Compound, Space group, Theory, Result
GaZn₂Ti₃, Cmmm, DFT-PBEsol, volume of the unit cell 178.9 Å³; number of formula units Z 2
Au2HgGeTe4, I-42m, DFT-PBEsol, cell volume V 495.7 Å³; number of atoms in the cell 16
RuBi₂Ba₃O₉, P3̄c1, DFT-r2SCAN, unit-cell volume 470.7 Å³; number of formula units Z 2
AgGe2As3, Imm2, DFT-r2SCAN, unit cell volume (Z = 2) 287.3 Å³